Calculated properties

compound & space group & theory & remark & net magnetic moment [μB/formula unit] \\
\hline
SmI$_3$·9H$_2$O & Pmmn & HSE06+D3 & 4f moments left out & 0.00 \\